compound & symmetry & method & result \\
\hline
ordered ZnS0.6Se0.4 & R3m & PBE & cell volume V (hexagonal axes) 646.0 Å³; number of atoms in the cell 30 \\
BaPd2InSn & P4/nmm & r2SCAN & unit cell volume 246.0 Å³; number of atoms in the cell 10 \\
Cd2PbS2Te & P3m1 & HSE06 & cell volume 192.3 Å³; number of atoms in the cell 6; volume per atom 32.05 Å³ \\
Ti2Au & I4/mmm & rVV10 & volume of the conventional unit cell (6 atoms) 105.1 Å³ \\
Ru4ZnP2 & P4/mmm & r2SCAN & unit-cell volume (7 atoms) 92.26 Å³ \\
Cs5BiH2 & Cmcm & r²SCAN+rVV10 & conventional cell volume (Z = 4) 1406 Å³; volume per atom 43.94 Å³ \\
Ba2Mn2O5 & C2 & HSE06 & volume of the conventional unit cell 778.7 Å³; number of formula units Z 6 \\
paratellurite (TeO2) & - & PBEsol & unit cell volume 173.1 Å³; number of atoms in the cell 12 \\
Ta8Cd & I4/mmm & PBEsol & unit cell volume 321.6 Å³; number of atoms in the cell 18 \\
Ga3Al3N5P & Cm & MACE-MPA-0 (machine-learned potential) & unit cell volume 303.6 Å³; number of formula units Z 2 \\
Cd2(CO3)(SeO3) & P21/m & r2SCAN & cell volume (Z = 2) 255.6 Å³ \\
Mg2CdSnSe4 & Pmm2 & MACE-MPA-0 (machine-learned potential) & unit-cell volume (Z = 1) 188.2 Å³ \\
HfTiMn3Si & P6_3mc & r2SCAN & unit-cell volume (12 atoms) 172.2 Å³ \\
BaPd5P3 & Cmcm & r2SCAN & volume of the unit cell (Z = 4) 629.6 Å³ \\
ScCu4Al & F-43m & MS-B86bl & volume of the unit cell (24 atoms) 330.2 Å³; volume per atom 13.76 Å³ \\
Fr2GdF6 & P-62m & r2SCAN & unit cell volume 176.8 Å³; number of atoms in the cell 9 \\
KLi2SbSe3S & Cm & PBEsol & unit cell volume 412.2 Å³; number of formula units Z 2; volume per atom 25.76 Å³ \\
CrOF & Cmcm & r²SCAN+rVV10 & unit cell volume (Z = 4) 142.7 Å³; volume per atom 11.89 Å³ \\
Ag3BiO4 & P-43m & MACE-MPA-0 (machine-learned potential) & unit-cell volume 143.3 Å³; number of atoms in the cell 8 \\
Ac3AlN & Pm-3m & r2SCAN & cell volume (5 atoms) 150.7 Å³ \\
Sr2PN & Cm & PBEsol & unit cell volume 408.7 Å³; number of formula units Z 4 \\
ordered Sr0.2Ca0.8Ag & P4/mmm & HSE06 & unit cell volume (10 atoms) 272.6 Å³ \\
zinc-blende BeTe & - & r²SCAN+rVV10 & cell volume 179.1 Å³; number of atoms in the cell 8 \\
Cr3RhTe8 & R-3m & r²SCAN+rVV10 & conventional cell volume (hexagonal axes, Z = 3) 944.3 Å³ \\
Y3Ni4As4 & Immm & r2SCAN & cell volume 362.6 Å³; number of formula units Z 2 \\
KLiTeBr4Cl2 & C2 & PBEsol & volume of the unit cell 568.9 Å³; number of atoms in the cell 18 \\
CoNiO3 & R3c & PBE & unit cell volume (hexagonal axes, 30 atoms) 267.6 Å³; volume per atom 8.921 Å³ \\
YScB4 & Immm & r2SCAN & unit cell volume 133.8 Å³; number of atoms in the cell 12; volume per atom 11.15 Å³ \\
Hg3MgS4 & Amm2 & r2SCAN & unit cell volume 403.4 Å³; number of formula units Z 2; volume per atom 25.21 Å³ \\
HfCrN & P4/nmm & r²SCAN+rVV10 & unit-cell volume (6 atoms) 70.40 Å³ \\
Al4Sb3P & P-43m & PET-OMat-S (machine-learned potential) & cell volume V 220.9 Å³; number of formula units Z 1 \\
CsSrP & P4/nmm & r2SCAN & cell volume V (Z = 2) 234.4 Å³ \\